Simulation summary

Compound & Space group & Theory & Remark & Result \\
\hline
MoTe$_{2}$/SnSe$_{2}$ heterobilayer & - & r2SCAN+rVV10 & unreliable, as it has next to no gap & interface binding energy 15.0 meV Å⁻²; interfacial distance 3.68 Å; interface dipole -0.204 eV \\
Mn2Rh4Ir3 & C2/m & r2SCAN & - & calculated electronic band gap 0.0 eV \\
NaFe$_{3}$(SO$_{4}$)$_{2}$(OH)$_{6}$ & C2 & r2SCAN+U & - & nearest-neighbour H–O distance 0.97 Å; nearest-neighbour S–O distance 1.47 Å; nearest-neighbour Fe–O distance 1.99 Å; nearest-neighbour Na–O distance 2.63 Å \\
Ru$_{2}$TaSn & I4/mmm & r2SCAN & - & ε$_{2}$^inter(3 eV) 41; ε$_{2}$^inter(5 eV) 12 \\